Computed values

With r²SCAN, we obtain for V2Rh9Cu intermetallic [P4/mmm, No. 123] a plasma frequency of 5.03 eV, a rms Fermi velocity of 4.03 ×10⁵ m/s, a resistivity times mean free path of 8.73 ×10⁻¹⁶ Ω m², a lowest plasma frequency of 4.19 eV, a highest plasma frequency of 5.40 eV and a resistivity times mean free path along best axis of 7.54 ×10⁻¹⁶ Ω m².
Calculations on CoUS3 [Pnma] with r²SCAN yield a plasma frequency of 0.77 eV, a rms Fermi velocity of 1.21 ×10⁵ m/s, a resistivity times mean free path of 110 ×10⁻¹⁶ Ω m², a lowest plasma frequency of 0.65 eV, a highest plasma frequency of 0.85 eV and a resistivity times mean free path along best axis of 92.5 ×10⁻¹⁶ Ω m².
With r²SCAN, we obtain for RhCu8Zn6 intermetallic [R-3, No. 148] a plasma frequency of 5.41 eV, a rms Fermi velocity of 6.32 ×10⁵ m/s, a resistivity times mean free path of 11.3 ×10⁻¹⁶ Ω m², a lowest plasma frequency of 4.96 eV, a highest plasma frequency of 5.62 eV and a resistivity times mean free path along best axis of 10.8 ×10⁻¹⁶ Ω m².
Calculations on Au10In3 [P63/m] with r²SCAN yield a plasma frequency of 6.97 eV, a rms Fermi velocity of 10.9 ×10⁵ m/s, a resistivity times mean free path of 11.7 ×10⁻¹⁶ Ω m², a lowest plasma frequency of 6.01 eV, a highest plasma frequency of 8.56 eV and a resistivity times mean free path along best axis of 8.29 ×10⁻¹⁶ Ω m².
With r2SCAN+rVV10, we obtain for La2Os2Cl (lanthanum osmium chloride) [P6_3/mmc, No. 194] a plasma frequency of 2.88 eV, a rms Fermi velocity of 3.64 ×10⁵ m/s, a resistivity times mean free path of 22.9 ×10⁻¹⁶ Ω m², a lowest plasma frequency of 0.90 eV, a highest plasma frequency of 3.47 eV and a resistivity times mean free path along best axis of 16.1 ×10⁻¹⁶ Ω m².
Calculations on Cu2SbBr6 [C2/m, No. 12] with r2SCAN+U+rVV10 yield a plasma frequency of 0.96 eV, a rms Fermi velocity of 1.74 ×10⁵ m/s, a resistivity times mean free path of 98.5 ×10⁻¹⁶ Ω m², a lowest plasma frequency of 0.40 eV, a highest plasma frequency of 1.32 eV and a resistivity times mean free path along best axis of 51.1 ×10⁻¹⁶ Ω m².
Calculations on Co2AlB2 (cobalt aluminum boride) [P4/mbm, No. 127] with r²SCAN yield a plasma frequency of 3.06 eV, a rms Fermi velocity of 3.11 ×10⁵ m/s, a resistivity times mean free path of 17.3 ×10⁻¹⁶ Ω m², a lowest plasma frequency of 2.57 eV, a highest plasma frequency of 3.87 eV and a resistivity times mean free path along best axis of 11.9 ×10⁻¹⁶ Ω m².
Calculations on BaNiPuSe3 (barium nickel plutonium selenide) [Cmcm, No. 63] with r2SCAN+rVV10 yield a plasma frequency of 0.90 eV, a rms Fermi velocity of 1.16 ×10⁵ m/s, a resistivity times mean free path of 83.4 ×10⁻¹⁶ Ω m², a lowest plasma frequency of 0.34 eV, a highest plasma frequency of 1.28 eV and a resistivity times mean free path along best axis of 42.4 ×10⁻¹⁶ Ω m².
Calculations on Sc5Co2 [C2/c] with r²SCAN yield a plasma frequency of 1.56 eV, a rms Fermi velocity of 1.26 ×10⁵ m/s, a resistivity times mean free path of 28.9 ×10⁻¹⁶ Ω m², a lowest plasma frequency of 1.43 eV, a highest plasma frequency of 1.73 eV and a resistivity times mean free path along best axis of 23.6 ×10⁻¹⁶ Ω m².
With r2SCAN+rVV10, we obtain for DyScSb [P4/nmm] a plasma frequency of 2.98 eV, a rms Fermi velocity of 3.69 ×10⁵ m/s, a resistivity times mean free path of 21.3 ×10⁻¹⁶ Ω m², a lowest plasma frequency of 1.69 eV, a highest plasma frequency of 3.45 eV and a resistivity times mean free path along best axis of 16.1 ×10⁻¹⁶ Ω m².
With r²SCAN, we obtain for Pd2Pt5Zn2 intermetallic [C2/m, No. 12] a plasma frequency of 3.77 eV, a rms Fermi velocity of 3.10 ×10⁵ m/s, a resistivity times mean free path of 12.1 ×10⁻¹⁶ Ω m², a lowest plasma frequency of 3.23 eV, a highest plasma frequency of 4.07 eV and a resistivity times mean free path along best axis of 10.8 ×10⁻¹⁶ Ω m².
Calculations on Sc3MgZn [Cmcm] with r²SCAN yield a plasma frequency of 2.21 eV, a rms Fermi velocity of 2.17 ×10⁵ m/s, a resistivity times mean free path of 26.0 ×10⁻¹⁶ Ω m², a lowest plasma frequency of 1.78 eV, a highest plasma frequency of 2.43 eV and a resistivity times mean free path along best axis of 21.3 ×10⁻¹⁶ Ω m².
Calculations on BaScPt2Al intermetallic [I-4m2, No. 119] with r²SCAN yield a plasma frequency of 3.78 eV, a rms Fermi velocity of 4.15 ×10⁵ m/s, a resistivity times mean free path of 15.7 ×10⁻¹⁶ Ω m², a lowest plasma frequency of 3.36 eV, a highest plasma frequency of 3.98 eV and a resistivity times mean free path along best axis of 13.6 ×10⁻¹⁶ Ω m².
With r²SCAN, we obtain for Sr2Au3Sn intermetallic [Pmm2, No. 25] a plasma frequency of 4.17 eV, a rms Fermi velocity of 7.26 ×10⁵ m/s, a resistivity times mean free path of 21.7 ×10⁻¹⁶ Ω m², a lowest plasma frequency of 3.86 eV, a highest plasma frequency of 4.59 eV and a resistivity times mean free path along best axis of 19.1 ×10⁻¹⁶ Ω m².
With r²SCAN, we obtain for Sr2Au4SnSi3 [P-4m2] a plasma frequency of 5.29 eV, a rms Fermi velocity of 8.24 ×10⁵ m/s, a resistivity times mean free path of 15.0 ×10⁻¹⁶ Ω m², a lowest plasma frequency of 4.75 eV, a highest plasma frequency of 5.54 eV and a resistivity times mean free path along best axis of 13.5 ×10⁻¹⁶ Ω m².
With r²SCAN, we obtain for Sc3GaO (scandium gallium oxide) [C2/m, No. 12] a plasma frequency of 2.34 eV, a rms Fermi velocity of 2.82 ×10⁵ m/s, a resistivity times mean free path of 27.2 ×10⁻¹⁶ Ω m², a lowest plasma frequency of 1.74 eV, a highest plasma frequency of 2.96 eV and a resistivity times mean free path along best axis of 19.2 ×10⁻¹⁶ Ω m².
With r2SCAN+rVV10, we obtain for Tl2AgSn3S8 (thallium silver tin sulfide) [R3m, No. 160] a plasma frequency of 0.73 eV, a rms Fermi velocity of 1.35 ×10⁵ m/s, a resistivity times mean free path of 160 ×10⁻¹⁶ Ω m², a lowest plasma frequency of 0.72 eV, a highest plasma frequency of 0.74 eV and a resistivity times mean free path along best axis of 132 ×10⁻¹⁶ Ω m².
Calculations on Zn4GaAl4 intermetallic [I4/mmm, No. 139] with r²SCAN yield a plasma frequency of 10.64 eV, a rms Fermi velocity of 14.1 ×10⁵ m/s, a resistivity times mean free path of 6.61 ×10⁻¹⁶ Ω m², a lowest plasma frequency of 10.41 eV, a highest plasma frequency of 11.10 eV and a resistivity times mean free path along best axis of 5.96 ×10⁻¹⁶ Ω m².
Calculations on CoNi7 intermetallic [Fm-3m, No. 225] with r²SCAN yield a plasma frequency of 6.74 eV, a rms Fermi velocity of 4.32 ×10⁵ m/s, a resistivity times mean free path of 6.19 ×10⁻¹⁶ Ω m² and a spin polarisation of current of 50 %.
With r²SCAN, we obtain for Cu2AgIn intermetallic [Fm-3m, No. 225] a plasma frequency of 8.96 eV, a rms Fermi velocity of 13.5 ×10⁵ m/s and a resistivity times mean free path of 8.32 ×10⁻¹⁶ Ω m².
Calculations on La6Mg5Sb (lanthanum magnesium antimonide) [Cmmm, No. 65] with r²SCAN yield a plasma frequency of 1.99 eV, a rms Fermi velocity of 2.48 ×10⁵ m/s, a resistivity times mean free path of 32.9 ×10⁻¹⁶ Ω m², a lowest plasma frequency of 1.81 eV, a highest plasma frequency of 2.18 eV and a resistivity times mean free path along best axis of 27.3 ×10⁻¹⁶ Ω m².
Calculations on Ba4BiP2 (barium bismuth phosphide) [I-42d, No. 122] with r2SCAN+rVV10 yield a plasma frequency of 1.39 eV, a rms Fermi velocity of 1.64 ×10⁵ m/s, a resistivity times mean free path of 50.5 ×10⁻¹⁶ Ω m², a lowest plasma frequency of 1.36 eV, a highest plasma frequency of 1.40 eV and a resistivity times mean free path along best axis of 49.8 ×10⁻¹⁶ Ω m².
With r²SCAN, we obtain for Pd2CuGa8 intermetallic [C2/m, No. 12] a plasma frequency of 5.22 eV, a rms Fermi velocity of 8.63 ×10⁵ m/s, a resistivity times mean free path of 16.6 ×10⁻¹⁶ Ω m², a lowest plasma frequency of 4.11 eV, a highest plasma frequency of 6.08 eV and a resistivity times mean free path along best axis of 12.8 ×10⁻¹⁶ Ω m².
Calculations on Cu4Zn5Si (copper zinc silicide) [C2/m, No. 12] with r²SCAN yield a plasma frequency of 6.57 eV, a rms Fermi velocity of 9.18 ×10⁵ m/s, a resistivity times mean free path of 11.1 ×10⁻¹⁶ Ω m², a lowest plasma frequency of 6.05 eV, a highest plasma frequency of 7.29 eV and a resistivity times mean free path along best axis of 9.71 ×10⁻¹⁶ Ω m².
With r²SCAN, we obtain for Mg2Pd3In3 intermetallic [P6_3/mcm, No. 193] a plasma frequency of 4.65 eV, a rms Fermi velocity of 8.81 ×10⁵ m/s, a resistivity times mean free path of 21.1 ×10⁻¹⁶ Ω m², a lowest plasma frequency of 4.63 eV, a highest plasma frequency of 4.70 eV and a resistivity times mean free path along best axis of 18.8 ×10⁻¹⁶ Ω m².
With r²SCAN, we obtain for Ti3VRh2 [Cmmm] a plasma frequency of 2.54 eV, a rms Fermi velocity of 2.76 ×10⁵ m/s, a resistivity times mean free path of 24.1 ×10⁻¹⁶ Ω m², a lowest plasma frequency of 2.11 eV, a highest plasma frequency of 2.73 eV and a resistivity times mean free path along best axis of 19.3 ×10⁻¹⁶ Ω m².
Calculations on NiPd5Cu4 [P4/mmm] with r²SCAN yield a plasma frequency of 4.62 eV, a rms Fermi velocity of 4.90 ×10⁵ m/s, a resistivity times mean free path of 13.1 ×10⁻¹⁶ Ω m², a lowest plasma frequency of 4.32 eV, a highest plasma frequency of 4.76 eV and a resistivity times mean free path along best axis of 11.8 ×10⁻¹⁶ Ω m².
Calculations on Sc4IrAl intermetallic [F-43m, No. 216] with r²SCAN yield a plasma frequency of 1.11 eV, a rms Fermi velocity of 1.31 ×10⁵ m/s, a resistivity times mean free path of 61.1 ×10⁻¹⁶ Ω m² and a spin polarisation of current of 6 %.
Calculations on LiPaIr intermetallic [P4/nmm, No. 129] with r²SCAN yield a plasma frequency of 4.01 eV, a rms Fermi velocity of 5.01 ×10⁵ m/s, a resistivity times mean free path of 15.8 ×10⁻¹⁶ Ω m², a lowest plasma frequency of 1.08 eV, a highest plasma frequency of 4.85 eV and a resistivity times mean free path along best axis of 10.8 ×10⁻¹⁶ Ω m².
With r²SCAN, we obtain for LiAu2 [Cmcm] a plasma frequency of 6.22 eV, a rms Fermi velocity of 10.5 ×10⁵ m/s, a resistivity times mean free path of 14.4 ×10⁻¹⁶ Ω m², a lowest plasma frequency of 5.04 eV, a highest plasma frequency of 7.13 eV and a resistivity times mean free path along best axis of 11.8 ×10⁻¹⁶ Ω m².
Calculations on InCu2Se2S [Cc, No. 9] with r²SCAN yield a plasma frequency of 2.55 eV, a rms Fermi velocity of 3.38 ×10⁵ m/s, a resistivity times mean free path of 27.5 ×10⁻¹⁶ Ω m², a lowest plasma frequency of 2.27 eV, a highest plasma frequency of 2.98 eV and a resistivity times mean free path along best axis of 20.4 ×10⁻¹⁶ Ω m².
With r²SCAN, we obtain for Pd5GaAs (palladium gallium arsenide) [P4/mmm, No. 123] a plasma frequency of 3.08 eV, a rms Fermi velocity of 6.81 ×10⁵ m/s, a resistivity times mean free path of 37.5 ×10⁻¹⁶ Ω m², a lowest plasma frequency of 2.95 eV, a highest plasma frequency of 3.32 eV and a resistivity times mean free path along best axis of 31.5 ×10⁻¹⁶ Ω m².